First-principles data

Compound, Space group, Method, Unit cell volume [Å³], Number of formula units Z, Volume per atom [Å³]
Zr2Ta2SiGe, "Imma, No. 74", r2SCAN+SOC, 441.1, 4, 18.38
Cs4RbI5, "I4/m, No. 87", r2SCAN, 1148, 2, 57.39